DFT results

At the revPBE level, rubidium cobalt trifluoride (RbCoF3) in Pm-3m, No. 221 shows a volume of the unit cell of 76.45 Å³, a number of formula units Z of 1 and a volume per atom of 15.29 Å³.
According to HSE06, LuBi8In3Nb4O28 in P2/m, No. 10 has a cell volume V of 616.4 Å³ and a number of formula units Z of 1.